crystal, symmetry, functional, result
Al8C3Sn3, C2/m, PET-OMAD-S (machine-learned potential), conventional cell volume 490.2 Å³; number of formula units Z 2
tetragonal BaPbHf₂O₆, P4/mmm, SevenNet-0 (machine-learned potential), conventional cell volume (10 atoms) 146.0 Å³
hexagonal NbRuCo, P6₃/mmc, MACE-MPA-0 (machine-learned potential), conventional cell volume 84.46 Å³; number of formula units Z 2
rhombohedral Sr₂Pd₃Ge, R3̄m, MACE-MPA-0 (machine-learned potential), conventional cell volume (hexagonal axes) 370.8 Å³; number of atoms in the cell 18
La2MgS4, Pnma, DFT-HSE06, conventional cell volume 791.6 Å³; number of formula units Z 4
rhombohedral Cs₂K₂BeBi₂, R3m, WC, conventional cell volume (hexagonal axes) 973.5 Å³; number of atoms in the cell 21
orthorhombic Zr₃AsSe, Pnma, DFT-r2SCAN, conventional cell volume (Z = 4) 400.6 Å³; volume per atom 20.03 Å³
orthorhombic TiCo₂, Pnma, DFT-PBEsol, conventional cell volume 138.7 Å³; number of formula units Z 4; volume per atom 11.55 Å³
trigonal CdZn₅S₄Se₂, P3m1, MS2, conventional cell volume 257.7 Å³; number of formula units Z 1
monoclinic NiVO₄, P2/c, DFT-PBEsol, conventional cell volume 109.0 Å³; number of formula units Z 2; volume per atom 9.085 Å³
tetragonal CuTaF₆, P4₂/mcm, r²SCAN+rVV10, conventional cell volume 196.6 Å³; number of atoms in the cell 16
monoclinic ordered CdS₀.₅Te₀.₅, Cm, Stillinger-Weber (force field), conventional cell volume 466.0 Å³; number of atoms in the cell 16
Zr2AlRu3, P-3m1, DFT-r2SCAN, conventional cell volume (6 atoms) 95.92 Å³
monoclinic CsCuCdSeS, C2/m, DFT (LDA), conventional cell volume (Z = 4) 525.4 Å³
orthorhombic HfGe, Pnma, DFT-PBEsol, conventional cell volume (Z = 4) 142.5 Å³
BeSbF5, P21, DFT-r2SCAN, conventional cell volume 223.4 Å³; number of atoms in the cell 14
tetragonal La₂Cu₄GeP₃, P4̄m2, MACE-MPA-0 (machine-learned potential), conventional cell volume (Z = 1) 172.2 Å³
monoclinic PaSe₂Cl, P2₁/m, DFT-r2SCAN, conventional cell volume 228.1 Å³; number of atoms in the cell 8
MnFe, R-3m, PET-OMat-S (machine-learned potential), "conventional cell volume (hexagonal axes, Z = 3) 66.51 Å³; volume per atom 11.09 Å³"
orthorhombic ZrO₂, Pca2₁, PET-OMat-S (machine-learned potential), conventional cell volume 139.2 Å³; number of formula units Z 4
rhombohedral LiPbSeI, R3m, r²SCAN+rVV10, conventional cell volume (hexagonal axes) 339.5 Å³; number of atoms in the cell 12
tetragonal K₂ZrMoO₆, P4/mmm, DFT-r2SCAN, conventional cell volume (Z = 1) 132.9 Å³
trigonal SrGaP, P3m1, DFT-PBEsol, conventional cell volume 71.01 Å³; number of formula units Z 1; volume per atom 23.67 Å³
Zr4GeC2As, P-6m2, r²SCAN+D3(BJ), conventional cell volume 130.6 Å³; number of formula units Z 1
O3-type NaCrS2, R-3m, r²SCAN+rVV10, conventional cell volume (hexagonal axes) 211.6 Å³; number of atoms in the cell 12
A15 Mo₃Ga, Pm3̄n, BEEF-vdW, conventional cell volume 123.1 Å³; number of atoms in the cell 8
monoclinic MnF₃, P2₁/c, r²SCAN+U, conventional cell volume (16 atoms) 203.2 Å³
Pd3AgCu3AuIn4, P3m1, DFT-PBEsol, conventional cell volume 194.2 Å³; number of atoms in the cell 12
tetragonal Cu₂VS₄, P4̄2m, r²SCAN+D3(BJ), conventional cell volume 141.7 Å³; number of atoms in the cell 7
AuInTe2, R-3m, DFT-r2SCAN, "conventional cell volume (hexagonal axes, 12 atoms) 415.9 Å³"
trigonal MgNiO₂, P3m1, MACE-MPA-0 (machine-learned potential), conventional cell volume (Z = 3) 116.5 Å³
CuSn2, Cmmm, DFT (LDA), conventional cell volume (Z = 4) 254.7 Å³